Ti<sub>3</sub>Cd<sub>3</sub>O in #227 by r2SCAN+rVV10 -> bulk modulus 124 GPa
Mg<sub>4</sub>Rh<sub>2</sub>Ag<sub>3</sub> in #164, (0001) facet, 8.4 Å thick layer by DFT-PBEsol -> surface energy 1.26 J/m²
BeCl2 in I41/acd by DFT (r2SCAN) -> computed least direct gap 7.05 eV
Fe<sub>3</sub>(O<sub>2</sub>)<sub>4</sub>(PO<sub>4</sub>)<sub>2</sub> in #2 by r2SCAN+U+rVV10 -> magnetic moment 0.00 μB per atom
KNa2CeI6 in R3 by r2SCAN+U -> magnetisation 0.027 T
Ba<sub>3</sub>RhZn in #59 by r2SCAN+rVV10 -> exfoliation energy 41.0 meV/Å², exfoliation energy 272 meV/atom, layer states at Fermi level 0.88 per eV per atom, layer work function 2.08 eV, layer thickness between outermost nuclei 4.07 Å
Sr<sub>6</sub>ZrO<sub>8</sub> in #225, Li substitutional on Sr, Δμ at the growth limit of lowest defect ΔH<sub>f</sub> by r2SCAN with HSE06 band edges -> formation energy with Fermi level at valence band top (charge +1) 1.25 eV, formation energy with Fermi level at valence band top (charge 0) 1.71 eV, formation energy with Fermi level at valence band top (charge -1) 2.88 eV
Mn<sub>2</sub>Pt<sub>2</sub>O<sub>7</sub> in #227, T = 600 K by r2SCAN+U -> frequency below which heat is carried (50%) 75 cm-1, frequency below which heat is carried (90%) 247 cm-1
Ca3Au2Zn2Sb4 in P-3m1, Lu substituting for Ca (12-fold site), 1 in 9 by PET-OMat-S (machine-learned potential) -> substitution energy 0.63 eV
tetragonal CaTiO3 in I4/mcm, (100) surface, ending in O over CaTiO, from the bulk band edges by DFT (r2SCAN) -> surface electron affinity 3.85 eV
PdSiSb in #14 by DFT (r2SCAN) -> formation energy -0.25 eV per atom
Pt<sub>2</sub>Sn<sub>5</sub> in #166 by DFT (r2SCAN) -> unscreened plasma energy of free electrons 5.08 eV, least unscreened plasma energy over polarisations 4.90 eV, lowest plasmon 13.62 eV, plasmonic quality −ε1/ε2 at 633 nm 0.17, sunlight absorbed by an opaque piece 31 %, daylight through a 10 nm film 13 %
C<sub>6</sub>H<sub>3</sub>KN<sub>8</sub>O<sub>9</sub> in #2 by r2SCAN+rVV10 -> electron density of states mass 7.2 m_e, effective density of conduction states at 300 K 4.9e+20 per cm³, distance to the next conduction band 0.01 eV, hole mass 8.7 m_e, hole density of states mass 9.4 m_e, effective density of valence states at 300 K 7.3e+20 per cm³
Ga<sub>5</sub>H<sub>9</sub> in #107, at a pressure of 0.5 GPa by HSE06+D3 -> volume 16.0 Å³ per atom
Zn2Sn in Imm2 by DFT (r2SCAN) -> resistivity times mean free path along worst axis 14.6 ×10⁻¹⁶ Ω m²
KHgPdCl<sub>6</sub> in #5 by r2SCAN+rVV10 shifted to the HSE06 gap -> computed onset above band gap 0.05 eV, onset of direct absorption at 10 per μm 3.22 eV, direct absorption at 589 nm 0.00 per μm, efficiency of an ideal solar cell 0.5 μm thick by direct absorption 10.4 %